Computed values

* Rb2In2(Te4O10)(TeO3)2 (#2): r2SCAN+rVV10 volume of the conventional unit cell (26 atoms) 446.9 Å³
* LaSc2AlN4 (#10): DFT (PBEsol) volume of the conventional unit cell 101.2 Å³, number of atoms in the cell 8, volume per atom 12.65 Å³
* SrCo2GeO6 (#167): r2SCAN+U volume of the conventional unit cell (hexagonal axes, 60 atoms) 732.0 Å³, volume per atom 12.20 Å³
* bismuth oxyselenide (#139): DFT (PBEsol) volume of the conventional unit cell (10 atoms) 181.9 Å³, volume per atom 18.19 Å³